Computed values

| formula | symmetry | functional | d_NN(La–S) [Å] | d_NN(La–P) [Å] | d_NN(La–Te) [Å] |
|---|---|---|---|---|---|
| La4PTeS2 | P2/m | r2SCAN+rVV10 | 2.89 | 3.00 | 3.17 |